When vanadium tantalum nitride (VTa2N3) in No. 155 (on the lattice of VW2N3) is calculated with PBEsol+DMFT, the γ is 0.600 mJ/(mol K²). When chromium cobalt germanide (Cr2CoGe) in No. 216 is calculated with PBEsol+DMFT, the γ is 32.432 mJ/(mol K²). We ran PBEsol+DMFT on a (0001) thin film of TaNb2Co9 intermetallic (about 12 Å thick (on the ordered crystal's own axes), with Al for the outermost Co) and found that its γ is 41.52 mJ/(mol K²). When SnVMoS6 in P3m1 (at 4 GPa) is calculated with PBEsol+DMFT, the γ is 22.725 mJ/(mol K²). When HfGa2-type TiAl2 is calculated with PBEsol+DMFT, the γ is 2.526 mJ/(mol K²). When WRu intermetallic in No. 129 is calculated with PBEsol+DMFT, the γ is 5.268 mJ/(mol K²). We ran PBEsol+DMFT on Sc4Co3Ga in P4/mmm and found that its γ is 17.712 mJ/(mol K²). When palladium aluminum oxide (PdAlO2) in No. 194 (on the lattice of PdGaO2) is calculated with PBEsol+DMFT, the γ is 1.740 mJ/(mol K²). We ran PBEsol+DMFT on titanium nickel silicide (TiNi2Si6) in No. 164 and found that its γ is 9.090 mJ/(mol K²). We ran PBEsol+DMFT on Mg3Ir2RhIn3 intermetallic in No. 189 and found that its γ is 10.332 mJ/(mol K²). When Ni3Sn2In intermetallic in No. 63 is calculated with PBEsol+DMFT, the γ is 8.382 mJ/(mol K²). When Pt4PdNi7 in P-1 is calculated with PBEsol+DMFT, the γ is 118.21 mJ/(mol K²).